* V6O11F [Pm, No. 6]: r²SCAN+U hole effective mass at 3° from the normal to the ab plane 0.65 m_e, effective mass of holes at 3° to the a-axis 2.5 m_e, mh* along b 2.5 m_e